Calculated properties

Q: What does r2SCAN with spin–orbit coupling give for conduction-band electrons in BiNbO4 (No. 36)?
A: The thermoelectric power at 900 K and a carrier density of 1e+18 cm⁻³ is -663 μV/K, the thermoelectric power at 900 K and a carrier density of 1e+19 cm⁻³ is -465 μV/K, the thermoelectric power at 900 K and a carrier density of 1e+20 cm⁻³ is -273 μV/K and the thermoelectric power at 900 K and a carrier density of 1e+21 cm⁻³ is -124 μV/K.

Task: estimate the r2SCAN with spin–orbit coupling result for conduction-band electrons in K2PtTe2 (No. 71) (remark: The undoped crystal's own electrons and holes change the coefficient by 10 μV/K or more up to 10¹⁸ per cm³ at 900 K, and the second set's often at heavier doping and lower temperature too. Those values hang on the gap, and on giving electrons and holes the same relaxation time. r2SCAN usually makes a gap too narrow. HSE06 gives these bands a gap of 1.39 eV).
Answer: thermoelectric power at 900 K and a carrier density of 1e+18 cm⁻³ -506 μV/K, thermoelectric power at 900 K and a carrier density of 1e+19 cm⁻³ -480 μV/K, thermoelectric power at 900 K and a carrier density of 1e+20 cm⁻³ -286 μV/K and thermoelectric power at 900 K and a carrier density of 1e+21 cm⁻³ -98 μV/K

Task: estimate the HSE06 with spin–orbit coupling result for conduction-band electrons in α-LiBNH5.
Answer: thermoelectric power at 900 K and a carrier density of 1e+18 cm⁻³ -570 μV/K, thermoelectric power at 900 K and a carrier density of 1e+19 cm⁻³ -373 μV/K and thermoelectric power at 900 K and a carrier density of 1e+20 cm⁻³ -186 μV/K

Q: What does r2SCAN with spin–orbit coupling give for mobile holes (h⁺) in KTiPSe5 (No. 12) (remark: The undoped crystal's own electrons and holes change the coefficient by 10 μV/K or more up to 10¹⁹ per cm³ at 900 K, and the second set's often at heavier doping and lower temperature too. Those values hang on the gap, and on giving electrons and holes the same relaxation time. r2SCAN usually makes a gap too narrow. HSE06 gives these bands a gap of 1.63 eV)?
A: The thermoelectric power at 900 K and a carrier density of 1e+18 cm⁻³ is 248 μV/K, the thermoelectric power at 900 K and a carrier density of 1e+19 cm⁻³ is 538 μV/K, the thermoelectric power at 900 K and a carrier density of 1e+20 cm⁻³ is 358 μV/K and the thermoelectric power at 900 K and a carrier density of 1e+21 cm⁻³ is 167 μV/K.

Q: What does HSE06 with spin–orbit coupling give for mobile holes (h⁺) in BaAg2SnSe4 (No. 23)?
A: The thermoelectric power at 900 K and a carrier density of 1e+18 cm⁻³ is 498 μV/K, the thermoelectric power at 900 K and a carrier density of 1e+19 cm⁻³ is 318 μV/K and the thermoelectric power at 900 K and a carrier density of 1e+20 cm⁻³ is 142 μV/K.

Q: What does HSE06 with spin–orbit coupling give for conduction-band electrons in ZnIn2SeS3 (No. 1)?
A: The thermoelectric power at 900 K and a carrier density of 1e+18 cm⁻³ is -439 μV/K, the thermoelectric power at 900 K and a carrier density of 1e+19 cm⁻³ is -247 μV/K and the thermoelectric power at 900 K and a carrier density of 1e+20 cm⁻³ is -93 μV/K.

Task: estimate the HSE06 with spin–orbit coupling result for holes in MgZrO3 (R-3).
Answer: thermoelectric power at 900 K and a carrier density of 1e+18 cm⁻³ 902 μV/K, thermoelectric power at 900 K and a carrier density of 1e+19 cm⁻³ 704 μV/K, thermoelectric power at 900 K and a carrier density of 1e+20 cm⁻³ 506 μV/K and thermoelectric power at 900 K and a carrier density of 1e+21 cm⁻³ 307 μV/K

Task: estimate the HSE06 with spin–orbit coupling result for holes in CaPd3Ti4O12 (Im-3) (remark: The holes are so heavy that they may hop rather than move in bands, which the calculation assumes).
Answer: thermoelectric power at 900 K and a carrier density of 1e+18 cm⁻³ 856 μV/K, thermoelectric power at 900 K and a carrier density of 1e+19 cm⁻³ 658 μV/K, thermoelectric power at 900 K and a carrier density of 1e+20 cm⁻³ 459 μV/K and thermoelectric power at 900 K and a carrier density of 1e+21 cm⁻³ 261 μV/K

Task: estimate the r2SCAN with spin–orbit coupling result for mobile holes (h⁺) in Cd2SnO4 (No. 55) (remark: The undoped crystal's own electrons and holes change the coefficient by 10 μV/K or more up to 10¹⁸ per cm³ at 900 K, and the second set's often at heavier doping and lower temperature too. Those values hang on the gap, and on giving electrons and holes the same relaxation time. r2SCAN usually makes a gap too narrow. HSE06 gives these bands a gap of 2.05 eV).
Answer: thermoelectric power at 900 K and a carrier density of 1e+18 cm⁻³ 486 μV/K, thermoelectric power at 900 K and a carrier density of 1e+19 cm⁻³ 643 μV/K, thermoelectric power at 900 K and a carrier density of 1e+20 cm⁻³ 450 μV/K and thermoelectric power at 900 K and a carrier density of 1e+21 cm⁻³ 252 μV/K

Task: estimate the r2SCAN with spin–orbit coupling result for conduction-band electrons in InPO4 (No. 62).
Answer: thermoelectric power at 900 K and a carrier density of 1e+18 cm⁻³ -523 μV/K, thermoelectric power at 900 K and a carrier density of 1e+19 cm⁻³ -327 μV/K and thermoelectric power at 900 K and a carrier density of 1e+20 cm⁻³ -147 μV/K

Q: What does r2SCAN with spin–orbit coupling give for mobile holes (h⁺) in pyrite-type PtSb2 (remark: The undoped crystal's own electrons and holes change the coefficient by 10 μV/K or more up to 10¹⁹ per cm³ at 300 K, up to 10²⁰ at 600 K and up to 10²⁰ at 900 K, and the second set's often at heavier doping and lower temperature too. Those values hang on the gap, and on giving electrons and holes the same relaxation time. HSE06 gives these bands a gap of 0.11 eV)?
A: The thermoelectric power at 900 K and a carrier density of 1e+18 cm⁻³ is 46 μV/K, the thermoelectric power at 900 K and a carrier density of 1e+19 cm⁻³ is 52 μV/K, the thermoelectric power at 900 K and a carrier density of 1e+20 cm⁻³ is 106 μV/K and the thermoelectric power at 900 K and a carrier density of 1e+21 cm⁻³ is 108 μV/K.

Task: estimate the HSE06 with spin–orbit coupling result for mobile holes (h⁺) in Mo2TeSe2S (No. 156).
Answer: thermoelectric power at 900 K and a carrier density of 1e+18 cm⁻³ 8 μV/K, thermoelectric power at 900 K and a carrier density of 1e+19 cm⁻³ 9 μV/K, thermoelectric power at 900 K and a carrier density of 1e+20 cm⁻³ 17 μV/K and thermoelectric power at 900 K and a carrier density of 1e+21 cm⁻³ 37 μV/K

Task: estimate the HSE06 with spin–orbit coupling result for mobile holes (h⁺) in CdZnTe2 (No. 156).
Answer: thermoelectric power at 900 K and a carrier density of 1e+18 cm⁻³ 584 μV/K, thermoelectric power at 900 K and a carrier density of 1e+19 cm⁻³ 389 μV/K, thermoelectric power at 900 K and a carrier density of 1e+20 cm⁻³ 214 μV/K and thermoelectric power at 900 K and a carrier density of 1e+21 cm⁻³ 79 μV/K

Task: estimate the r2SCAN with spin–orbit coupling result for mobile holes (h⁺) in AlAsS3 (No. 12) (remark: The undoped crystal's own electrons and holes change the coefficient by 10 μV/K or more up to 10¹⁸ per cm³ at 900 K, and the second set's often at heavier doping and lower temperature too. Those values hang on the gap, and on giving electrons and holes the same relaxation time. r2SCAN usually makes a gap too narrow. HSE06 gives these bands a gap of 1.98 eV).
Answer: thermoelectric power at 900 K and a carrier density of 1e+18 cm⁻³ 727 μV/K, thermoelectric power at 900 K and a carrier density of 1e+19 cm⁻³ 548 μV/K, thermoelectric power at 900 K and a carrier density of 1e+20 cm⁻³ 350 μV/K and thermoelectric power at 900 K and a carrier density of 1e+21 cm⁻³ 154 μV/K

Q: What does r2SCAN with spin–orbit coupling give for electrons in ScAs3O9 (Cc)?
A: The thermoelectric power at 900 K and a carrier density of 1e+18 cm⁻³ is -580 μV/K, the thermoelectric power at 900 K and a carrier density of 1e+19 cm⁻³ is -382 μV/K, the thermoelectric power at 900 K and a carrier density of 1e+20 cm⁻³ is -194 μV/K and the thermoelectric power at 900 K and a carrier density of 1e+21 cm⁻³ is -44 μV/K.

Q: What does r2SCAN with spin–orbit coupling give for holes in Bi2(SeO3)3 (P21/c) (remark: The holes are so heavy that they may hop rather than move in bands, which the calculation assumes)?
A: The thermoelectric power at 900 K and a carrier density of 1e+18 cm⁻³ is 812 μV/K, the thermoelectric power at 900 K and a carrier density of 1e+19 cm⁻³ is 614 μV/K, the thermoelectric power at 900 K and a carrier density of 1e+20 cm⁻³ is 415 μV/K and the thermoelectric power at 900 K and a carrier density of 1e+21 cm⁻³ is 220 μV/K.